When Ru12Ca2P7 [P-6] is calculated with r²SCAN, the product of resistivity and electron mean free path along the least favourable axis is 82.5 ×10⁻¹⁶ Ω m².
When Zr2YP3 [Immm] is calculated with r²SCAN, the product of resistivity and electron mean free path along the least favourable axis is 17.6 ×10⁻¹⁶ Ω m².
When Mg7La4Si6 [C2/m] is calculated with r²SCAN, the product of resistivity and electron mean free path along the least favourable axis is 75.4 ×10⁻¹⁶ Ω m² and the current spin polarisation P is -4 %.
We ran r²SCAN on Ga3NiYGe [I4mm] and found that its product of resistivity and electron mean free path along the least favourable axis is 34.0 ×10⁻¹⁶ Ω m².
We ran r²SCAN on Au2La3N [Cmcm] and found that its product of resistivity and electron mean free path along the least favourable axis is 67.3 ×10⁻¹⁶ Ω m².
When AgPt2Sr5 [I4/mcm] is calculated with r²SCAN, the product of resistivity and electron mean free path along the least favourable axis is 36.5 ×10⁻¹⁶ Ω m².
When GaRhRuY2 [Imm2] is calculated with r²SCAN, the product of resistivity and electron mean free path along the least favourable axis is 23.8 ×10⁻¹⁶ Ω m².
We ran r²SCAN on Al2PtIrMn2Ti2 [P-4m2] and found that its product of resistivity and electron mean free path along the least favourable axis is 35.6 ×10⁻¹⁶ Ω m².
When La4Y3ScSe8 [R-3m] is calculated with r2SCAN+rVV10, the product of resistivity and electron mean free path along the least favourable axis is 15.3 ×10⁻¹⁶ Ω m².
When Sn2Ag4Mg3 [C2/m] is calculated with r²SCAN, the product of resistivity and electron mean free path along the least favourable axis is 20.5 ×10⁻¹⁶ Ω m².
When WVTi [Imma] is calculated with r²SCAN, the product of resistivity and electron mean free path along the least favourable axis is 10.1 ×10⁻¹⁶ Ω m².
When Zn2AuCa4 [I4/mmm] is calculated with r²SCAN, the product of resistivity and electron mean free path along the least favourable axis is 18.8 ×10⁻¹⁶ Ω m².
When UGeSe [I4/mmm] is calculated with r²SCAN, the product of resistivity and electron mean free path along the least favourable axis is 117 ×10⁻¹⁶ Ω m².
When Ca5Mg3 [P4/mmm] is calculated with r²SCAN, the product of resistivity and electron mean free path along the least favourable axis is 14.2 ×10⁻¹⁶ Ω m².
We ran r2SCAN+rVV10 on Pd2TiTe6 [C2/m] and found that its product of resistivity and electron mean free path along the least favourable axis is 37.1 ×10⁻¹⁶ Ω m².
We ran r2SCAN+rVV10 on NH4ReCl6 [C2/c] and found that its product of resistivity and electron mean free path along the least favourable axis is 270 ×10⁻¹⁶ Ω m² and its current spin polarisation P is 100 %.